Simulation summary

orthorhombic Pt2AlCrO8 [Immm], evaluated at temperature T = 600 K | r²SCAN (remark: metallic, and in good metals electrons carry most of the heat; the lattice part leaves out scattering by electrons, so may be too high) | lattice thermal conductivity within one 100 nm grain (a): 20 W/(m K) | lattice thermal conductivity within one 100 nm grain (b): 10 W/(m K) | lattice thermal conductivity within one 100 nm grain (c): 7.5 W/(m K)
maricite-type sodium iron(II) phosphate, evaluated at temperature T = 300 K | r²SCAN+U | lattice thermal conductivity within one 100 nm grain (a): 1.6 W/(m K) | lattice thermal conductivity within one 100 nm grain (b): 1.7 W/(m K) | lattice thermal conductivity within one 100 nm grain (c): 1.6 W/(m K)
kesterite-type copper zinc silicon selenide, evaluated at temperature T = 300 K | r²SCAN | lattice thermal conductivity within one 100 nm grain (a): 2.3 W/(m K) | lattice thermal conductivity within one 100 nm grain (b): 2.3 W/(m K) | lattice thermal conductivity within one 100 nm grain (c): 2.1 W/(m K)
orthorhombic Ge(PO4)F [Pnma], evaluated at temperature T = 600 K | r²SCAN | lattice thermal conductivity within one 100 nm grain (a): 3.6 W/(m K) | lattice thermal conductivity within one 100 nm grain (b): 4.9 W/(m K) | lattice thermal conductivity within one 100 nm grain (c): 2.3 W/(m K)
tetragonal Sr3Al2O6 (tristrontium aluminate) [I4/mmm], evaluated at temperature T = 600 K | r²SCAN | lattice thermal conductivity within one 100 nm grain (a): 4.6 W/(m K) | lattice thermal conductivity within one 100 nm grain (b): 4.6 W/(m K) | lattice thermal conductivity within one 100 nm grain (c): 2.5 W/(m K)
scheelite-type calcium selenate, evaluated at temperature T = 300 K | r²SCAN | lattice thermal conductivity within one 100 nm grain (a): 3.8 W/(m K) | lattice thermal conductivity within one 100 nm grain (b): 3.8 W/(m K) | lattice thermal conductivity within one 100 nm grain (c): 2.9 W/(m K)
orthorhombic Ba3ThSe7 [Imm2], evaluated at temperature T = 300 K | r²SCAN+rVV10 | lattice thermal conductivity within one 100 nm grain (a): 1.3 W/(m K) | lattice thermal conductivity within one 100 nm grain (b): 1.1 W/(m K) | lattice thermal conductivity within one 100 nm grain (c): 0.93 W/(m K)
orthorhombic HgP2 [Pna21], evaluated at temperature T = 300 K | r²SCAN | lattice thermal conductivity within one 100 nm grain (a): 0.90 W/(m K) | lattice thermal conductivity within one 100 nm grain (b): 0.75 W/(m K) | lattice thermal conductivity within one 100 nm grain (c): 1.5 W/(m K)
NiAl2Cl8 [C2/c], at 300 K | r²SCAN+U+rVV10 | lattice thermal conductivity within one 100 nm grain (a): 0.87 W/(m K) | lattice thermal conductivity within one 100 nm grain (b): 0.46 W/(m K) | lattice thermal conductivity within one 100 nm grain (c): 1.5 W/(m K)
tetragonal Zr2TiPd4Sb4 [I-42m], evaluated at temperature T = 600 K | r²SCAN | lattice thermal conductivity within one 100 nm grain (a): 2.7 W/(m K) | lattice thermal conductivity within one 100 nm grain (b): 2.7 W/(m K) | lattice thermal conductivity within one 100 nm grain (c): 2.2 W/(m K)
perovskite calcium hafnium sulfide, evaluated at temperature T = 600 K | r²SCAN | lattice thermal conductivity within one 100 nm grain (a): 1.1 W/(m K) | lattice thermal conductivity within one 100 nm grain (b): 1.1 W/(m K) | lattice thermal conductivity within one 100 nm grain (c): 1.0 W/(m K)
monoclinic Mn2V3O8 [C2/m], evaluated at temperature T = 300 K | r²SCAN+U | lattice thermal conductivity within one 100 nm grain (a): 3.4 W/(m K) | lattice thermal conductivity within one 100 nm grain (b): 3.8 W/(m K) | lattice thermal conductivity within one 100 nm grain (c): 4.8 W/(m K)
monoclinic Sr2CaMgSe4 [P2/m], evaluated at temperature T = 600 K | r²SCAN+rVV10 | lattice thermal conductivity within one 100 nm grain (a): 1.2 W/(m K) | lattice thermal conductivity within one 100 nm grain (b): 1.2 W/(m K) | lattice thermal conductivity within one 100 nm grain (c): 1.2 W/(m K)
orthorhombic Nd3RuO7 [Amm2], evaluated at temperature T = 300 K | r²SCAN | lattice thermal conductivity within one 100 nm grain (a): 2.1 W/(m K) | lattice thermal conductivity within one 100 nm grain (b): 1.3 W/(m K) | lattice thermal conductivity within one 100 nm grain (c): 1.2 W/(m K)
monoclinic SbO2F [Cc], evaluated at temperature T = 600 K | r²SCAN | lattice thermal conductivity within one 100 nm grain (a): 5.1 W/(m K) | lattice thermal conductivity within one 100 nm grain (b): 3.7 W/(m K) | lattice thermal conductivity within one 100 nm grain (c): 4.3 W/(m K)
rhombohedral NaZnHSe [R-3m], evaluated at temperature T = 300 K | r²SCAN | lattice thermal conductivity within one 100 nm grain (a): 1.9 W/(m K) | lattice thermal conductivity within one 100 nm grain (b): 1.9 W/(m K) | lattice thermal conductivity within one 100 nm grain (c): 0.77 W/(m K)